When La2YAlO (P4/mmm, tetragonal) is calculated with r²SCAN, the reflectance (450 nm) is 54 %, the reflectance (550 nm) is 58 %, the reflectance (633 nm) is 64 % and the reflectance (650 nm) is 64 %. We ran r²SCAN on Hf5Ga3 (P63/mcm, hexagonal) and found that its reflectance (450 nm) is 49 %, its reflectance (550 nm) is 59 %, its reflectance (633 nm) is 53 % and its reflectance (650 nm) is 53 %.